La3MgIn [Cmcm]; DFT-r2SCAN; energy above the convex hull: 28 meV/atom; cohesive energy: 3.50 eV/atom; DOS at the Fermi level: 0.72 per eV per atom; Sommerfeld parameter γ from the bare DOS at EF: 8.50 mJ/(mol K²); density ρ: 5.63 g/cc
C₂CuSSc₄ [P6̄m2, hexagonal]; DFT-r2SCAN; energy above the convex hull: 95 meV/atom; cohesive energy: 5.71 eV/atom; DOS at the Fermi level: 0.41 per eV per atom; Sommerfeld parameter γ from the bare DOS at EF: 7.68 mJ/(mol K²); density ρ: 3.99 g/cc
TiVPd14 [P4/mmm]; DFT-r2SCAN; energy above the convex hull: 23 meV/atom; cohesive energy: 4.44 eV/atom; DOS at the Fermi level: 1.00 per eV per atom; Sommerfeld parameter γ from the bare DOS at EF: 37.6 mJ/(mol K²); density ρ: 11.16 g/cc
B₆V₂W [P6/mmm, hexagonal]; DFT-r2SCAN; energy above the convex hull: 91 meV/atom; cohesive energy: 6.60 eV/atom; DOS at the Fermi level: 0.38 per eV per atom; Sommerfeld parameter γ from the bare DOS at EF: 8.10 mJ/(mol K²); density ρ: 7.98 g/cc; formation energy E_f calculated with spin–orbit coupling (SOC): -0.539 eV/atom
ordered Ba₃Mg₀.₅Zn₀.₅ [I4/mmm, tetragonal]; DFT-r2SCAN; energy above the convex hull: 23 meV/atom; cohesive energy: 1.98 eV/atom; DOS at the Fermi level: 0.87 per eV per atom; Sommerfeld parameter γ from the bare DOS at EF: 8.16 mJ/(mol K²); density ρ: 3.65 g/cc
AgZn₁₆Zr₂ [R3m, rhombohedral]; DFT-r2SCAN; energy above the convex hull: 4 meV/atom; cohesive energy: 2.18 eV/atom; DOS at the Fermi level: 0.22 per eV per atom; Sommerfeld parameter γ from the bare DOS at EF: 9.7 mJ/(mol K²); density ρ: 7.87 g/cc
Cu₄GeNi₁₅ [P4/mmm, tetragonal]; DFT-r2SCAN; energy above the convex hull: 51 meV/atom; cohesive energy: 4.46 eV/atom; DOS at the Fermi level: 0.74 per eV per atom; Sommerfeld parameter γ from the bare DOS at EF: 34.8 mJ/(mol K²); density ρ: 9.31 g/cc
InPdSr₄ [C2/c, monoclinic]; DFT-r2SCAN; energy above the convex hull: 63 meV/atom; cohesive energy: 2.68 eV/atom; DOS at the Fermi level: 0.61 per eV per atom; Sommerfeld parameter γ from the bare DOS at EF: 8.58 mJ/(mol K²); density ρ: 4.11 g/cc